Simulation summary

Calculations on Gd₂W₃O₁₂ (P2₁3) with DFT (r2SCAN) (remark: without LO-TO splitting) yield a highest zone-center phonon frequency of 1010 cm-1.
Calculations on Fm3̄m Rh(111) grown on Fm3̄m Ir(111) with r2SCAN+rVV10 yield a work of separation of 5.72 J/m², a shortest distance across of 2.68 Å and a contact potential of -0.425 eV.